First-principles data

| Compound | Theory | Remark | Work of separation W_sep [J m-2] |
|---|---|---|---|
| film of cubic ThN(100) on tetragonal LaCuOS(001) | r2SCAN+rVV10 | this method failed a lab check: work of separation | 2.00 |